First-principles data

crystal, symmetry, case, functional, result
CaLaO₂(O₂), Cm, -, r2SCAN, mean Bader atomic volume of calcium 12.6 Å3; mean Bader atomic volume of lanthanum 19.1 Å3; mean Bader atomic volume of oxygen 15.2 Å3
Cd₂HgZnSe₄, Cm, "(001) plane strained biaxially by +1.6%, remaining dimensions unchanged", Stillinger-Weber (force field), lowest Γ-point phonon frequency excluding acoustic modes (imaginary reported as negative) 61.77 1/cm
LiTl₂PaS₄, P2/m, -, r²SCAN with spin–orbit coupling, SOC-induced valence-band spin splitting 0.00 meV; VB spin-splitting coefficient α 0.00 eV Å; energy separation of the spin-split conduction bands 0.00 meV; CB spin-splitting coefficient α 0.00 eV Å
CsRbSe, F-43m, -, rSCAN, average volume per atom 47 Å³ per atom